HSE06 gives a (110)-oriented monoclinic Cu3OPSe3 surface (#8) (outermost layer half a layer of Se, subsurface Cu, from the bulk band edges) an E_vac − E_VBM of 5.58 eV. r2SCAN gives the (001) surface of LiPN2 (I-42d) (ending in half a plane of N over LiP, from the bulk band edges) an E_vac − E_VBM of 6.63 eV. HSE06 predicts that a (001)-oriented monoclinic Ca2InO6Os surface (#14) (outermost layer O, subsurface 2 Ca, from the bulk band edges) has an E_vac − E_VBM of 4.33 eV. r2SCAN gives a (010)-oriented orthorhombic CdF3K surface (#62) (outermost layer F, subsurface Cd, from the bulk band edges) an E_vac − E_VBM of 6.94 eV. HSE06 predicts that a (100)-oriented orthorhombic CsOH·2H2O surface (#29) (outermost layer OH, subsurface H and OH, from the bulk band edges) has an E_vac − E_VBM of 7.51 eV. PBEsol predicts that a (010)-oriented monoclinic HfO3Pb surface (#11) (thickness t = 8.6 Å) has an E_vac − E_VBM of 5.30 eV. HSE06 gives the (0001) surface of h-BN (P63/mmc) (ending in BN over BN, from the bulk band edges) an E_vac − E_VBM of 6.60 eV. r2SCAN+rVV10 gives the (021) surface of C10H14CdN4O4 (P-1) (ending in N over H, from the bulk band edges) an E_vac − E_VBM of 6.64 eV.